Calculated properties

Compound	Space group	Functional	Result
Li2W2O7	P-1	DFT (r2SCAN)	conventional cell volume 271.9 Å³; number of formula units Z 2
ordered K2.5Li0.5Sb	R-3m, rhombohedral	DFT (r2SCAN)	conventional cell volume (hexagonal axes) 908.9 Å³; number of atoms in the cell 24
GaTeBr	Pnnm, orthorhombic	HSE06+D3	conventional cell volume 355.9 Å³; number of atoms in the cell 12; volume per atom 29.66 Å³
NbTa5N6	Cm, monoclinic	PET-OMat-S (machine-learned potential)	conventional cell volume 278.3 Å³; number of atoms in the cell 24
Fe2Ni	I4/mmm	MACE-MPA-0 (machine-learned potential)	conventional cell volume (6 atoms) 69.57 Å³; volume per atom 11.60 Å³
Zr3Sn	Pmmn	r2SCAN+D3(BJ)	conventional cell volume (Z = 2) 176.4 Å³
Cu4ICl3	P-43m, cubic	DFT (r2SCAN)	conventional cell volume 169.1 Å³; number of formula units Z 1
ordered Sn0.5Si0.5O2	P-3m1, trigonal	MACE-MPA-0+D3(BJ) (machine-learned potential)	conventional cell volume (12 atoms) 265.0 Å³
Li2PbCl4	C2/m	rev-vdW-DF2	conventional cell volume (14 atoms) 358.8 Å³
RuGa2	Fddd	hybrid DFT (HSE06)	conventional cell volume 334.8 Å³; number of formula units Z 8
ordered Hf0.6Zr0.4S2	C2/m, monoclinic	r2SCAN+D3(BJ)	conventional cell volume 671.7 Å³; number of atoms in the cell 30; volume per atom 22.39 Å³
AlLiO2	Cmmm, orthorhombic	SevenNet-l3i5 (machine-learned potential)	conventional cell volume 172.5 Å³; number of formula units Z 4